| Formula | Space group | System | measured | Functional | Remark | Result |
|---|---|---|---|---|---|---|
| CoAg$_3$F$_6$ | Immm | - | - | r2SCAN+U | - | density ρ 5.89 g/cm^3 |
| In$_3$ZnPd$_3$Rh | R$\bar{3}$m | - | - | r²SCAN | - | density ρ 10.53 g/cm^3; energy relative to competing phases 42 meV atom⁻¹; E$_{coh}$ 3.82 eV/atom; Fermi-level density of states 0.42 per eV per atom |
| amorphous (ZrO$_2$)$_{0.837}$(Ta$_2$O$_5$)$_{0.163}$ | - | - | - | r2SCAN+rVV10 | a learned potential made the glass | density ρ 6.276 g/cm^3; elastic modulus 119.651 GPa; average number of nearest neighbors per cation 6.375; average bond length 2.096 Å; E$_{form}$ -3.459 eV/atom |
| Ti4Fe2IrRh | P4/nmm | 2 + 2 superlattice | - | GGA-PBEsol | - | density ρ 9.134 g/cm^3; mean nearest-neighbour distance 2.603 Å; unit-cell edge length a 4.256 Å; c-axis length 12.01 Å; Ir–neighbour distance averaged over the 8 closest atoms 2.607 Å; Rh–neighbour distance averaged over the 8 closest atoms 2.602 Å |
| Bi$_2$Y$_3$Se | C2/m | - | - | r2SCAN+rVV10 | - | density ρ 7.38 g/cm^3; energy relative to competing phases 19 meV atom⁻¹; E$_{coh}$ 4.89 eV/atom; Fermi-level density of states 0.32 per eV per atom |
| amorphous Ge$_{17}$Si$_{30}$Se$_{53}$ (at.%) | - | - | - | r2SCAN+rVV10 | a learned potential made the glass | density ρ 3.738 g/cm^3; elastic modulus 24.632 GPa; average coordination number 2.907; average bond length 2.370 Å; E$_{form}$ -0.237 eV/atom |
| Ti$_3$B$_2$C$_2$ | R$\bar{3}$m | - | - | r²SCAN | - | density ρ 4.74 g/cm^3; E$_{coh}$ 6.98 eV/atom; Fermi-level density of states 0.129 per eV per atom |
| In$_6$Au$_2$AgNi$_3$ | R$\bar{3}$ | - | - | r²SCAN | - | density ρ 9.591 g/cm^3; mean nearest-neighbour distance 2.623 Å; unit-cell edge length a 7.233 Å; c-axis length 15.67 Å; Au–neighbour distance averaged over the 8 closest atoms 2.791 Å; Ag–neighbour distance averaged over the 8 closest atoms 2.797 Å |
| NiZnSb$_2$S$_5$ | Pbcm | - | - | r2SCAN+rVV10 | - | density ρ 4.83 g/cm^3; energy relative to competing phases 216 meV atom⁻¹; E$_{coh}$ 3.36 eV/atom |
| CdAg$_2$SiSe$_4$ | I$\bar{4}$2m | - | - | r2SCAN+rVV10 | - | density ρ 5.52 g/cm^3; energy relative to competing phases 30 meV atom⁻¹; E$_{coh}$ 3.32 eV/atom |
| TaW4ZrN6 | P-6m2 | - | - | r²SCAN | - | density ρ 14.17 g/cm^3; mean nearest-neighbour distance 2.192 Å; unit-cell edge length a 2.913 Å; c-axis length 17.40 Å; Zr-site bond length averaged over the 6 nearest neighbours 2.368 Å |
| amorphous Zr45Hf36Mg19 oxide | - | - | - | r2SCAN+rVV10 | a learned potential made the glass | density ρ 6.730 g/cm^3; elastic modulus 145.429 GPa; average number of nearest neighbors per cation 6.168; average bond length 2.107 Å; E$_{form}$ -3.580 eV/atom |
| amorphous Ge$_{13}$Sb$_{23}$Se$_{64}$ (at.%) | - | - | - | a learned potential | - | density ρ 4.698 g/cm^3; number density of atoms 32.155 atoms/nm³ |
| ZrY$_2$O$_5$ | C2/c | - | - | r²SCAN | - | density ρ 5.30 g/cm^3; energy relative to competing phases 85 meV atom⁻¹; E$_{coh}$ 7.28 eV/atom |
| CrCdO$_4$ | I4$_1$/a | - | CrCdO4 (orthorhombic, Cmcm): density 4.5 g/cm³ (298 K) | r²SCAN | - | density ρ 5.38 g/cm^3; energy relative to competing phases 33 meV atom⁻¹; E$_{coh}$ 4.31 eV/atom |
| BaGaH5 | P21 | - | - | r²SCAN | - | density ρ 3.59 g/cm^3 |